DFT results

Q: What does LAK give for S3 Sn1 Sr1 (Pm-3m, No. 221)?
A: The volume of the unit cell is 126.8 Å³ and the number of atoms in the cell is 5.

Task: estimate the PBEsol result for Li4AuBr5 (R3m).
Answer: cell volume (hexagonal axes, Z = 3) 760.9 Å³

Task: estimate the PBEsol result for Ge2C (I-4m2).
Answer: conventional cell volume 179.8 Å³ and number of formula units Z 4

Q: What does r2SCAN give for KC2N2Br (C2/m)?
A: The cell volume (12 atoms) is 280.2 Å³.

Q: What does PBEsol give for Sc4La (I4/m)?
A: The unit cell volume (Z = 2) is 255.4 Å³.

Q: What does r2SCAN give for Nb5 Ta4 (I4/mmm, No. 139)?
A: The unit cell volume (Z = 2) is 324.5 Å³.

Q: What does SCAN give for Zn4S3Se (P3m1) (remark: doubtful: the cell isn't fully relaxed)?
A: The volume of the unit cell is 160.9 Å³ and the number of formula units Z is 1.

Q: What does PET-OMat-S (machine-learned potential) give for Ti3Te4 (R-3)?
A: The unit cell volume (hexagonal axes, Z = 6) is 1206 Å³ and the volume per atom is 28.72 Å³.

Task: estimate the PBEsol result for Ge1 Pb2 Sn1 (P-4m2, No. 115).
Answer: cell volume V 139.1 Å³, number of formula units Z 1 and volume per atom 34.77 Å³

Task: estimate the LDA result for Al1 F4 Ga3 Se4 (P3m1, No. 156).
Answer: unit cell volume (12 atoms) 242.0 Å³ and volume per atom 20.17 Å³

Task: estimate the LDA result for D03 Cu3Al.
Answer: unit cell volume 187.3 Å³ and number of formula units Z 4

Task: estimate the PET-OMat-S (machine-learned potential) result for In3 Pd1 (Pmmn, No. 59).
Answer: conventional cell volume (8 atoms) 186.3 Å³ and volume per atom 23.28 Å³

Task: estimate the HSE06 result for Br3 Mg1 P1 Zn2 (Pm, No. 6).
Answer: volume of the unit cell 195.9 Å³ and number of atoms in the cell 7

Task: estimate the r²SCAN+rVV10 result for Al3 Co2 Pt1 (P2/m, No. 10).
Answer: unit-cell volume (Z = 1) 73.76 Å³

Q: What does r2SCAN give for Cs1 Mn1 O4 (Pnma, No. 62)?
A: The cell volume (24 atoms) is 459.6 Å³.

Task: estimate the r2SCAN result for Ni2 Sb2 Sr1 Zr1 (R3m, No. 160).
Answer: unit cell volume (hexagonal axes) 400.3 Å³, number of formula units Z 3 and volume per atom 22.24 Å³